Calculated properties

We ran DFT-LDA on cesium potassium cobalt selenide (CsK2Co3Se6) [#12] and found that its unit cell volume is 500.5 Å³ and its number of formula units Z is 2.

We ran DFT (PBEsol) on In2B5N6P [#160] and found that its unit cell volume (hexagonal axes) is 383.1 Å³ and its number of atoms in the cell is 42.